{"compound": "BaNb2O4", "space_group": "Pbcm", "method": "r²SCAN", "conventional cell volume [Å³]": 400.7, "number of formula units Z": 4}
{"compound": "NiCu", "space_group": "No. 5", "method": "SevenNet-0 (machine-learned potential)", "unit cell volume [Å³]": 180.2, "number of atoms in the cell": 16}
{"compound": "Rb2N3I", "space_group": "No. 127", "method": "PBEsol", "unit-cell volume [Å³]": 308.5, "number of atoms in the cell": 12}
{"compound": "bismuth orthoniobate", "space_group": "No. 36", "method": "PBEsol", "conventional cell volume (Z = 4) [Å³]": 329.4}
{"compound": "Rb2TaSBr5", "space_group": "I4mm", "method": "PBEsol", "unit-cell volume (18 atoms) [Å³]": 563.4, "volume per atom [Å³]": 31.30}
{"compound": "LiBe4N3", "space_group": "No. 166", "method": "r²SCAN", "volume of the conventional unit cell (hexagonal axes, 24 atoms) [Å³]": 168.2}
{"compound": "zirconium titanate", "space_group": "No. 8", "method": "LDA", "volume of the conventional unit cell [Å³]": 312.5, "number of atoms in the cell": 24}
{"compound": "Sc2TiZnN", "space_group": "No. 123", "method": "PET-OMat-S (machine-learned potential)", "conventional cell volume (Z = 1) [Å³]": 79.72}
{"compound": "SiGeC2", "space_group": "No. 115", "method": "PET-OMAD-S+D3(BJ) (machine-learned potential)", "conventional cell volume [Å³]": 43.58, "number of atoms in the cell": 4}
{"compound": "Rb2TeF6", "space_group": "No. 87", "method": "r²SCAN", "volume of the conventional unit cell (Z = 2) [Å³]": 373.1, "volume per atom [Å³]": 20.73}
{"compound": "SrAu3Ni2", "space_group": "No. 191", "method": "r2SCAN+rVV10", "volume of the unit cell (6 atoms) [Å³]": 108.5}
{"compound": "Na2CdSnS4", "space_group": "No. 5", "method": "MS2", "volume of the unit cell (16 atoms) [Å³]": 429.3}
{"compound": "CuAu-ordered AlGaN2", "space_group": "P-4m2", "method": "PET-OMAD-S (machine-learned potential)", "volume of the unit cell [Å³]": 43.72, "number of formula units Z": 1}
{"compound": "Ga3ScO6", "space_group": "No. 8", "method": "MACE-MPA-0+D3(BJ) (machine-learned potential)", "unit cell volume (20 atoms) [Å³]": 226.5}
{"compound": "KNaMg2F6", "space_group": "No. 38", "method": "r²SCAN", "unit-cell volume [Å³]": 243.4, "number of formula units Z": 2}
{"compound": "InGaO3", "space_group": "No. 155", "method": "PBEsol", "unit cell volume (hexagonal axes, 30 atoms) [Å³]": 335.4}
{"compound": "Y4Cu7Be2Si7", "space_group": "Pmm2", "method": "PBE", "unit-cell volume (Z = 1) [Å³]": 309.2, "volume per atom [Å³]": 15.46}
{"compound": "Ra2PdO3", "space_group": "No. 71", "method": "r²SCAN", "volume of the conventional unit cell [Å³]": 226.4, "number of atoms in the cell": 12}
{"compound": "terbium monoarsenide", "space_group": "No. 139", "method": "PBE", "unit cell volume [Å³]": 101.1, "number of atoms in the cell": 4, "volume per atom [Å³]": 25.29}
{"compound": "Cs2SiS3", "space_group": "C2/m", "method": "r²SCAN", "unit-cell volume (24 atoms) [Å³]": 810.5}
{"compound": "TaNb2P5", "space_group": "No. 36", "method": "PBEsol", "unit cell volume (Z = 4) [Å³]": 548.5}
{"compound": "NiSb2O4", "space_group": "P42/mbc", "method": "r2SCAN+U+rVV10", "cell volume [Å³]": 415.0, "number of atoms in the cell": 28}
{"compound": "CuAlNF", "space_group": "No. 156", "method": "r²SCAN", "volume of the conventional unit cell [Å³]": 46.74, "number of formula units Z": 1}
{"compound": "Sb4O5S5", "space_group": "No. 2", "method": "PBEsol", "unit cell volume (Z = 1) [Å³]": 307.0, "volume per atom [Å³]": 21.93}
{"compound": "MgPb3Sn2Te6", "space_group": "No. 12", "method": "PBEsol", "volume of the conventional unit cell [Å³]": 753.6, "number of formula units Z": 2}
{"compound": "Zr6ScGa2O3", "space_group": "No. 12", "method": "BEEF-vdW", "volume of the conventional unit cell [Å³]": 406.9, "number of atoms in the cell": 24}
{"compound": "GaAl4As4Sb", "space_group": "No. 160", "method": "PBE", "conventional cell volume (hexagonal axes) [Å³]": 746.2, "number of formula units Z": 3, "volume per atom [Å³]": 24.87}
{"compound": "MnAl5(PO4)6", "space_group": "F222", "method": "r²SCAN", "unit cell volume (288 atoms) [Å³]": 6889, "volume per atom [Å³]": 23.92}
{"compound": "PbNbS2", "space_group": "No. 194", "method": "r²SCAN", "cell volume (8 atoms) [Å³]": 167.8}
{"compound": "Sc2Se2Te", "space_group": "Immm", "method": "PET-OMat-S (machine-learned potential)", "volume of the unit cell [Å³]": 272.0, "number of atoms in the cell": 10, "volume per atom [Å³]": 27.20}
{"compound": "PtPd2", "space_group": "No. 65", "method": "WC", "cell volume (12 atoms) [Å³]": 176.6, "volume per atom [Å³]": 14.72}
{"compound": "Ta2NbN3", "space_group": "No. 190", "method": "PET-OMat-S (machine-learned potential)", "conventional cell volume [Å³]": 139.7, "number of atoms in the cell": 12}